At the r2SCAN+rVV10 level, Mo4ZnB4 (P-4m2) shows a unit cell volume (Z = 2) of 191.9 Å³ and a volume per atom of 10.66 Å³.
At the DFT-r2SCAN level, TiNb2As (I-4, no. 82) shows a unit cell volume (32 atoms) of 544.6 Å³.
At the r2SCAN+rVV10 level, γ-MoC (P-6m2) shows a unit cell volume (2 atoms) of 20.58 Å³.
According to HSE06+D3(BJ), Al2Te5 (Cmc21, no. 36) has a unit cell volume (Z = 4) of 837.5 Å³.
According to DFT-PBEsol, Cs2GaH4F (P4/mmm, no. 123) has a unit cell volume (8 atoms) of 156.6 Å³.
At the DFT-PBEsol level, SrCaMgPAs (Cmc21, no. 36) shows a unit cell volume (Z = 4) of 504.9 Å³.
According to DFT-PBEsol, Ca2AuP (Fm-3m, no. 225) has a unit cell volume of 348.8 Å³, a number of atoms in the cell of 16 and a volume per atom of 21.80 Å³.
According to MACE-MPA-0 (machine-learned potential), Cs2AuBiI6 (P4/mmm, no. 123) has a unit cell volume of 472.5 Å³ and a number of atoms in the cell of 10.